Formula; Symmetry; Method; Result
thorium tetraboride; P4/mbm, No. 127; r²SCAN; "unscreened Drude plasma energy 4.90 eV; minimum Drude plasma frequency over polarization directions 4.10 eV; lowest plasmon energy 17.77 eV; plasmonic figure of merit −ε′/ε″ at 633 nm 0.05; solar absorptance at zero transmittance 47 %; T_vis of a 10 nm film 38 %"
BaIrN; P4_2/mmc, No. 131; r²SCAN; "unscreened Drude plasma energy 5.21 eV; minimum Drude plasma frequency over polarization directions 2.10 eV; lowest plasmon energy 11.41 eV; plasmonic figure of merit −ε′/ε″ at 633 nm 0.34; solar absorptance at zero transmittance 46 %"
Cu6Zn5Ge; P2/m; r²SCAN; "unscreened Drude plasma energy 7.23 eV; minimum Drude plasma frequency over polarization directions 7.07 eV; lowest plasmon energy 14.00 eV; plasmonic figure of merit −ε′/ε″ at 633 nm 1.1; solar absorptance at zero transmittance 24 %; T_vis of a 10 nm film 26 %"
Sr2Rh3AuSn4; P-4m2; r²SCAN; "unscreened Drude plasma energy 4.23 eV; minimum Drude plasma frequency over polarization directions 2.78 eV; lowest plasmon energy 11.83 eV; plasmonic figure of merit −ε′/ε″ at 633 nm 0.55; solar absorptance at zero transmittance 36 %; T_vis of a 10 nm film 40 %"
AlCu5; C2/m, No. 12; r²SCAN; "unscreened Drude plasma energy 8.64 eV; minimum Drude plasma frequency over polarization directions 8.37 eV; lowest plasmon energy 11.98 eV; plasmonic figure of merit −ε′/ε″ at 633 nm 4.1; solar absorptance at zero transmittance 19 %; T_vis of a 10 nm film 52 %"
YPd4As2; P42/mnm; r²SCAN; "unscreened Drude plasma energy 3.71 eV; minimum Drude plasma frequency over polarization directions 3.02 eV; lowest plasmon energy 15.36 eV; plasmonic figure of merit −ε′/ε″ at 633 nm 0.38; solar absorptance at zero transmittance 40 %; T_vis of a 10 nm film 35 %"
Ir5Zr; Cmmm, No. 65; r²SCAN; "unscreened Drude plasma energy 5.31 eV; minimum Drude plasma frequency over polarization directions 3.81 eV; lowest plasmon energy 13.79 eV; plasmonic figure of merit −ε′/ε″ at 633 nm 0.15; solar absorptance at zero transmittance 33 %; T_vis of a 10 nm film 13 %"
Ca2Pd4Sb3; Cmce, No. 64; r²SCAN; "unscreened Drude plasma energy 3.36 eV; minimum Drude plasma frequency over polarization directions 3.13 eV; lowest plasmon energy 12.29 eV; plasmonic figure of merit −ε′/ε″ at 633 nm 0.27; solar absorptance at zero transmittance 42 %; T_vis of a 10 nm film 41 %"
AlGaSc4Zn2; R-3m, No. 166; r²SCAN; "unscreened Drude plasma energy 2.88 eV; minimum Drude plasma frequency over polarization directions 2.75 eV; lowest plasmon energy 13.90 eV; plasmonic figure of merit −ε′/ε″ at 633 nm 0.01; solar absorptance at zero transmittance 47 %; T_vis of a 10 nm film 22 %"
AlCa2Mg5Zn2; P4/mbm, No. 127; r²SCAN; "unscreened Drude plasma energy 4.70 eV; minimum Drude plasma frequency over polarization directions 4.33 eV; lowest plasmon energy 11.17 eV; plasmonic figure of merit −ε′/ε″ at 633 nm 2.0; solar absorptance at zero transmittance 19 %; T_vis of a 10 nm film 35 %"
TiTeS; P21/m; r²SCAN+rVV10; "unscreened Drude plasma energy 1.76 eV; minimum Drude plasma frequency over polarization directions 0.68 eV; lowest plasmon energy 6.51 eV; solar absorptance at zero transmittance 57 %; T_vis of a 10 nm film 48 %; hyperbolic bandwidth 0.00 eV"
MgPt2Ti; P4/mmm, No. 123; r²SCAN; "unscreened Drude plasma energy 4.49 eV; minimum Drude plasma frequency over polarization directions 4.26 eV; lowest plasmon energy 10.97 eV; plasmonic figure of merit −ε′/ε″ at 633 nm 0.42; solar absorptance at zero transmittance 37 %; T_vis of a 10 nm film 26 %"
Cu2In7La3; Cmmm, No. 65; r²SCAN; "unscreened Drude plasma energy 3.71 eV; minimum Drude plasma frequency over polarization directions 2.04 eV; lowest plasmon energy 11.86 eV; plasmonic figure of merit −ε′/ε″ at 633 nm 0.21; solar absorptance at zero transmittance 39 %; T_vis of a 10 nm film 26 %"
AgIn2Mg2; Amm2, No. 38; r²SCAN; "unscreened Drude plasma energy 7.92 eV; minimum Drude plasma frequency over polarization directions 7.34 eV; lowest plasmon energy 10.68 eV; plasmonic figure of merit −ε′/ε″ at 633 nm 1.0; solar absorptance at zero transmittance 17 %; T_vis of a 10 nm film 15 %"
La2Ir4PdGe3; P-4m2; r²SCAN; "unscreened Drude plasma energy 2.81 eV; minimum Drude plasma frequency over polarization directions 1.59 eV; lowest plasmon energy 14.74 eV; solar absorptance at zero transmittance 45 %; T_vis of a 10 nm film 25 %; hyperbolic bandwidth 0.00 eV"
Sc5Ru4Au; P4/mmm; r²SCAN; "unscreened Drude plasma energy 5.29 eV; minimum Drude plasma frequency over polarization directions 4.93 eV; lowest plasmon energy 11.41 eV; solar absorptance at zero transmittance 41 %; T_vis of a 10 nm film 32 %; hyperbolic bandwidth 0.00 eV"
Be4CoCu3; P4/mmm, No. 123; r²SCAN; "unscreened Drude plasma energy 6.57 eV; minimum Drude plasma frequency over polarization directions 5.17 eV; lowest plasmon energy 17.60 eV; plasmonic figure of merit −ε′/ε″ at 633 nm 1.2; solar absorptance at zero transmittance 26 %; T_vis of a 10 nm film 32 %"
BLa2Pt8; Amm2, No. 38; r²SCAN; "unscreened Drude plasma energy 3.36 eV; minimum Drude plasma frequency over polarization directions 2.50 eV; lowest plasmon energy 13.13 eV; plasmonic figure of merit −ε′/ε″ at 633 nm 0.14; solar absorptance at zero transmittance 39 %; T_vis of a 10 nm film 19 %"
GaGe3Pt2Sc2; Cm, No. 8; r²SCAN; "unscreened Drude plasma energy 3.32 eV; minimum Drude plasma frequency over polarization directions 2.46 eV; lowest plasmon energy 17.35 eV; solar absorptance at zero transmittance 46 %; T_vis of a 10 nm film 20 %; hyperbolic bandwidth 0.00 eV"
CN4Ti5; R-3m, No. 166; r²SCAN; "unscreened Drude plasma energy 6.48 eV; minimum Drude plasma frequency over polarization directions 6.11 eV; lowest plasmon energy 12.59 eV; plasmonic figure of merit −ε′/ε″ at 633 nm 1.2; solar absorptance at zero transmittance 34 %; T_vis of a 10 nm film 66 %"
La3ScSr3Te8; R-3m, No. 166; r²SCAN+rVV10; "unscreened Drude plasma energy 2.50 eV; minimum Drude plasma frequency over polarization directions 2.39 eV; lowest plasmon energy 1.02 eV; transparency window width above the plasmon energy 0.37 eV; solar absorptance at zero transmittance 75 %; T_vis of a 10 nm film 81 %"
InNd2Ni2; P4/mbm, No. 127; r²SCAN; "unscreened Drude plasma energy 3.63 eV; minimum Drude plasma frequency over polarization directions 3.31 eV; lowest plasmon energy 12.88 eV; plasmonic figure of merit −ε′/ε″ at 633 nm 0.14; solar absorptance at zero transmittance 38 %; T_vis of a 10 nm film 22 %"
La2Pd2Pt; Immm, No. 71; r²SCAN; "unscreened Drude plasma energy 4.05 eV; minimum Drude plasma frequency over polarization directions 3.67 eV; lowest plasmon energy 10.98 eV; solar absorptance at zero transmittance 49 %; T_vis of a 10 nm film 34 %; hyperbolic bandwidth 0.00 eV"
NiAs-type nickel polonide; -; r²SCAN; "unscreened Drude plasma energy 6.17 eV; minimum Drude plasma frequency over polarization directions 5.94 eV; lowest plasmon energy 18.85 eV; plasmonic figure of merit −ε′/ε″ at 633 nm 0.64; solar absorptance at zero transmittance 31 %; T_vis of a 10 nm film 33 %"
Pd2SrZr; P4/mmm, No. 123; r²SCAN; "unscreened Drude plasma energy 4.20 eV; minimum Drude plasma frequency over polarization directions 3.29 eV; lowest plasmon energy 10.70 eV; plasmonic figure of merit −ε′/ε″ at 633 nm 0.25; solar absorptance at zero transmittance 44 %; T_vis of a 10 nm film 35 %"
RuZr5; C2/m, No. 12; r²SCAN; "unscreened Drude plasma energy 3.99 eV; minimum Drude plasma frequency over polarization directions 3.31 eV; lowest plasmon energy 16.86 eV; solar absorptance at zero transmittance 39 %; T_vis of a 10 nm film 20 %; hyperbolic bandwidth 0.00 eV"
Rh9Ta2Ti; P4/mmm, No. 123; r²SCAN; "unscreened Drude plasma energy 5.56 eV; minimum Drude plasma frequency over polarization directions 5.34 eV; lowest plasmon energy 9.83 eV; solar absorptance at zero transmittance 37 %; T_vis of a 10 nm film 10 %; hyperbolic bandwidth 0.00 eV"
AuHfZn3; Pnma, No. 62; r²SCAN; "unscreened Drude plasma energy 3.55 eV; minimum Drude plasma frequency over polarization directions 2.73 eV; lowest plasmon energy 12.67 eV; plasmonic figure of merit −ε′/ε″ at 633 nm 0.07; solar absorptance at zero transmittance 38 %; T_vis of a 10 nm film 18 %"
Ir5Nb2Ru; Pbam, No. 55; r²SCAN; "unscreened Drude plasma energy 5.14 eV; minimum Drude plasma frequency over polarization directions 5.07 eV; lowest plasmon energy 13.55 eV; solar absorptance at zero transmittance 37 %; T_vis of a 10 nm film 9 %; hyperbolic bandwidth 0.00 eV"
BiCaZr; I4/mmm, No. 139; r²SCAN+rVV10; "unscreened Drude plasma energy 3.20 eV; minimum Drude plasma frequency over polarization directions 1.63 eV; lowest plasmon energy 14.27 eV; solar absorptance at zero transmittance 57 %; T_vis of a 10 nm film 46 %; hyperbolic bandwidth 0.03 eV"
TiTa3Mo; Cm; r²SCAN; "unscreened Drude plasma energy 4.89 eV; minimum Drude plasma frequency over polarization directions 4.60 eV; lowest plasmon energy 21.66 eV; plasmonic figure of merit −ε′/ε″ at 633 nm 0.17; solar absorptance at zero transmittance 35 %; T_vis of a 10 nm film 25 %"
Ca2PtSn2; C2/m, No. 12; r²SCAN; "unscreened Drude plasma energy 3.36 eV; minimum Drude plasma frequency over polarization directions 2.07 eV; lowest plasmon energy 12.56 eV; solar absorptance at zero transmittance 50 %; T_vis of a 10 nm film 34 %; hyperbolic bandwidth 0.14 eV"